First-principles data

crystal, space group, theory, result
SrSiF, R-3m, r2SCAN, rms displacement along one axis at 298 K (Sr) 0.087 Å; rms displacement along one axis at 298 K (Si) 0.083 Å; rms displacement along one axis at 298 K (F) 0.103 Å
CsAl(NH₂)₄, "P4/n, #85", r²SCAN+rVV10, distance to the next valence band 0.00 eV